Calculated properties

Task: estimate the r²SCAN result for ZnCu3Ba4 (No. 25).
Answer: imaginary dielectric function ε2 (interband only) at 0.5 eV 50, imaginary dielectric function ε2 (interband only) at 0.75 eV 48, imaginary dielectric function ε2 (interband only) at 1 eV 26, imaginary dielectric function ε2 (interband only) at 1.25 eV 20, imaginary dielectric function ε2 (interband only) at 1.5 eV 19 and imaginary dielectric function ε2 (interband only) at 2 eV 10

Q: What does r²SCAN give for CdAg2SiS4 (No. 121)?
A: The avg. on-site spring constant k of Ag is 46 N/m, the avg. on-site spring constant k of Cd is 84 N/m, the avg. on-site spring constant k of Si is 279 N/m and the avg. on-site spring constant k of S is 150 N/m.

Task: estimate the r²SCAN result for L10 PdPt (P4/mmm).
Answer: principal EFG component Vzz at the Pd site 1.48 ×10²¹ V/m², quadrupole asymmetry parameter for palladium 0.00, Pd quadrupolar coupling constant CQ (absolute value) 23.6 MHz and highest-frequency Pd NQR line 7.08 MHz

Task: estimate the r2SCAN with HSE06 band edges result for niobium replacing titanium (NbTi) in titanite (TiCaSiO5) (No. 15) (remark: further charges may be stable).
Answer: trap level Et − Ev (1+/0) 3.79 eV

Task: estimate the r²SCAN result for GaVTi (No. 129).
Answer: titanium 3d density of states at the Fermi energy per eV per titanium atom 0.60, vanadium 3d density of states at the Fermi energy per eV per vanadium atom 1.15, gallium 4s density of states at the Fermi energy per eV per gallium atom 0.010 and gallium 4p density of states at the Fermi energy per eV per gallium atom 0.13

Q: What does r2SCAN+rVV10 give for AgSn2Se4 (Fd-3m)?
A: The mean energy of the filled selenium 4p states measured from the Fermi level is -3.52 eV.

Task: estimate the r²SCAN result for LaZrNbN3 (P21/m).
Answer: elastic tensor component C11 447 GPa, elastic tensor component C12 117 GPa, elastic tensor component C13 123 GPa, elastic tensor component C22 348 GPa, elastic tensor component C23 145 GPa and elastic tensor component C33 396 GPa

Task: estimate the LDA result for MgRb2I3Cl (No. 71).
Answer: me* 0.41 m₀

Task: estimate the r²SCAN result for the (001) surface of AgAl3As2Se2 (P-4m2) (ending in half a plane of Ag over Se).
Answer: outward displacement of the outermost Ag atoms relative to the slab centre -1.22 angstrom

Task: estimate the r²SCAN result for RaAl2Si2O8 (P-3).
Answer: principal EFG component Vzz at the Ra site 11.6 ×10²¹ V/m², quadrupole asymmetry parameter for radium 0.00, principal EFG component Vzz at the Al site -0.80 ×10²¹ V/m², quadrupole asymmetry parameter for aluminum 0.00, Al quadrupolar coupling constant CQ (absolute value) 2.84 MHz and highest-frequency Al NQR line 0.853 MHz

Q: What does r²SCAN give for CuWSi (No. 13)?
A: The density is 11.47 g/cm3, the energy relative to competing phases is 61 meV atom⁻¹, the cohesive energy is 5.61 eV/atom and the density of states at the Fermi level is 0.30 per eV per atom.

Task: estimate the r²SCAN result for wurtz-kesterite SnZnLi2Se4 (remark: signs depend on the cell's orientation).
Answer: piezoelectric matrix element d31 (strain-charge form) -0.5 pC/N, piezoelectric matrix element d32 (strain-charge form) 0.6 pC/N, piezoelectric matrix element d33 (strain-charge form) 0.0 pC/N and piezoelectric matrix element d35 (strain-charge form) 4.9 pC/N